{"compound": "CuPd2Sn", "space_group": "P-6m2, No. 187", "method": "DFT (PBEsol)", "conventional cell volume [Å³]": 70.47, "number of atoms in the cell": 4, "volume per atom [Å³]": 17.62}
{"compound": "rock-salt AgCl", "method": "DFT (PBEsol)", "volume of the conventional unit cell [Å³]": 161.4, "number of atoms in the cell": 8}
{"compound": "BaNi5P3", "space_group": "Cmcm, No. 63", "method": "r2SCAN meta-GGA", "unit cell volume (36 atoms) [Å³]": 503.3}
{"compound": "CoF2O6S2", "space_group": "P-3, No. 147", "method": "r2SCAN+U+rVV10", "unit-cell volume (Z = 1) [Å³]": 141.8, "volume per atom [Å³]": 12.89}
{"compound": "CaCd2O4Sr", "space_group": "P4/mmm, No. 123", "method": "DFT (PBE)", "cell volume (8 atoms) [Å³]": 125.8, "volume per atom [Å³]": 15.72}
{"compound": "CdTe5Zn4", "space_group": "I-4, No. 82", "method": "r2SCAN+rVV10", "unit-cell volume (20 atoms) [Å³]": 585.8}
{"compound": "Au2CaSn2", "space_group": "P21/m, No. 11", "method": "PET-OMat-S (machine-learned potential)", "unit-cell volume (Z = 2) [Å³]": 252.9}
{"compound": "breithauptite (NiSb)", "space_group": "P63/mmc, No. 194", "method": "PET-MAD-S 1.6 (machine-learned potential)", "conventional cell volume (4 atoms) [Å³]": 68.34}
{"compound": "AgInNi2Sb", "space_group": "P3m1, No. 156", "method": "DFT (PBEsol)", "unit-cell volume (5 atoms) [Å³]": 83.43}
{"compound": "BrCl5Rb2", "space_group": "P21/m, No. 11", "method": "r2SCAN meta-GGA", "conventional cell volume (16 atoms) [Å³]": 498.9}
{"compound": "Si7Sn", "space_group": "I-42m, No. 121", "method": "GFN1-xTB (tight binding)", "unit cell volume [Å³]": 366.7, "number of formula units Z": 2}
{"compound": "Ge4IrRh", "space_group": "I41/amd, No. 141", "method": "PET-MAD-S 1.6 (machine-learned potential)", "unit-cell volume (24 atoms) [Å³]": 409.2}
{"compound": "SrNi4Ga", "space_group": "P-6m2", "method": "DFT (PBEsol)", "conventional cell volume (6 atoms) [Å³]": 86.94, "volume per atom [Å³]": 14.49}
{"compound": "GaInS2", "space_group": "I4/mcm, No. 140", "method": "r2SCAN meta-GGA", "volume of the unit cell (16 atoms) [Å³]": 368.0}
{"compound": "CsSe6W2", "space_group": "Fd-3m, No. 227", "method": "PET-OMAD-S (machine-learned potential)", "cell volume V [Å³]": 2228, "number of atoms in the cell": 72}
{"compound": "IrKSe2", "space_group": "R-3m, No. 166", "method": "SCAN", "volume of the unit cell (hexagonal axes, 12 atoms) [Å³]": 269.2}
{"compound": "CdSe", "space_group": "P42/mnm, No. 136", "method": "r2SCAN meta-GGA", "unit cell volume (Z = 4) [Å³]": 242.6, "volume per atom [Å³]": 30.32}
{"compound": "AlInLaSr", "space_group": "P4mm, No. 99", "method": "optB88-vdW", "volume of the conventional unit cell [Å³]": 121.4, "number of formula units Z": 1}
{"compound": "CuAl3", "space_group": "C2/m", "method": "PET-OMat-S (machine-learned potential)", "conventional cell volume (8 atoms) [Å³]": 120.0, "volume per atom [Å³]": 15.00}
{"compound": "Ce2BiAlO6", "space_group": "P4/mmm", "method": "MACE-MPA-0 (machine-learned potential)", "unit cell volume (10 atoms) [Å³]": 139.7, "volume per atom [Å³]": 13.97}
{"compound": "Ac4GeTe3", "space_group": "Cmmm", "method": "r2SCAN+rVV10", "cell volume V (Z = 2) [Å³]": 589.3, "volume per atom [Å³]": 36.83}
{"compound": "Al2GaInSb4", "space_group": "P-42m, No. 111", "method": "DFT (PBE)", "volume of the unit cell [Å³]": 253.1, "number of formula units Z": 1, "volume per atom [Å³]": 31.64}
{"compound": "AlGeNi", "space_group": "F-43m, No. 216", "method": "DFT-LDA", "unit cell volume [Å³]": 167.8, "number of atoms in the cell": 12}
{"compound": "CoMn2Ni", "space_group": "P4/mmm, No. 123", "method": "PET-OMat-S (machine-learned potential)", "conventional cell volume [Å³]": 48.19, "number of atoms in the cell": 4}